Cu3Au-type VIr3(111) deposited on SnSe(100) (Pnma) / r²SCAN+rVV10 (remark: this method failed a lab check: work of separation) / work of separation W_sep: 1.70 J/m^2
L12 TmIn3(111) deposited on bct In(101) / r²SCAN+rVV10 / work of separation W_sep: 1.29 J/m^2 / shortest interatomic distance across the interface: 3.22 angstrom / contact potential difference (CPD): 0.111 eV
cubic GaAs(110) deposited on orthorhombic ZrGeTe4(010) / r²SCAN+rVV10 / work of separation W_sep: 0.35 J/m^2 / shortest interatomic distance across the interface: 2.98 angstrom / interface dipole: 0.48 eV
D8m W5Si3(101) deposited on orthorhombic Cu3Sn(100) / r²SCAN+rVV10 / work of separation W_sep: 2.97 J/m^2 / shortest interatomic distance across the interface: 2.43 angstrom / contact potential difference (CPD): 0.05 eV
Nb3IrSe8 homobilayer / r²SCAN+rVV10 (remark: this method failed a lab check: work of separation) / ideal work of separation: 0.345 J/m^2
tetragonal TiAl3(001) deposited on tetragonal AlInAs2(001) [zincblende (100)] / r²SCAN+rVV10 (remark: this method failed a lab check: work of separation) / work of separation W_sep: 1.76 J/m^2
tetragonal CuBSe2(101) deposited on cubic AlP(110) / r²SCAN+rVV10 / work of separation W_sep: 1.26 J/m^2 / shortest interatomic distance across the interface: 2.16 angstrom / interface dipole: -0.15 eV
Pm-3m HoRh(110) on Fm-3m NaCl(110) / r²SCAN+rVV10 (remark: this method failed a lab check: work of separation) / work of separation W_sep: 0.670 J/m^2
cubic SrF2(110) deposited on tetragonal AgAlSe2(101) / r²SCAN+rVV10 / work of separation W_sep: 0.604 J/m^2 / shortest interatomic distance across the interface: 1.73 angstrom / interface dipole: -1.57 eV
F-43m CuI(110) on F-43m AlSb(110) / r²SCAN+rVV10 / ideal work of separation: 0.87 J/m^2 / shortest interatomic distance across the interface: 2.50 angstrom / interface dipole: -0.21 eV
Fm-3m BaO(100) on P-3m1 La2O3(0001) / r²SCAN+rVV10 / work of separation W_sep: 0.631 J/m^2 / shortest interatomic distance across the interface: 2.39 angstrom / interface dipole: -1.44 eV
Fd-3m LiGa(111) on Fd-3m YNi2(111) / r²SCAN+rVV10 / work of separation W_sep: 2.31 J/m^2 / shortest interatomic distance across the interface: 2.36 angstrom
B1 LiH(100) deposited on tetragonal BaTiO3(100) / r²SCAN+rVV10 / work of separation W_sep: 1.54 J/m^2 / shortest interatomic distance across the interface: 1.95 angstrom / interface dipole: -0.426 eV
Pnma CaZrO3(001) on F-43m InP(110) / r²SCAN+rVV10 / work of separation W_sep: 1.35 J/m^2 / shortest interatomic distance across the interface: 2.14 angstrom / interface dipole: -1.70 eV
orthorhombic Nb2B3(010) deposited on CsCl-type TiRe(110) / r²SCAN+rVV10 / work of separation W_sep: 4.54 J/m^2 / shortest interatomic distance across the interface: 2.56 angstrom / contact potential difference (CPD): -0.64 eV
hexagonal YCuO2(10-10) deposited on orthorhombic Li2PdO2(001) / r²SCAN+rVV10 / work of separation W_sep: 0.708 J/m^2 / shortest interatomic distance across the interface: 1.90 angstrom / interface dipole: 1.16 eV